orthorhombic Ca2VO4Cl (Pbcm, no. 57)
functional: DD-r²SCANH
energy by which the lowest direct gap exceeds the band gap with the DD-r2SCANH functional: 0.00 eV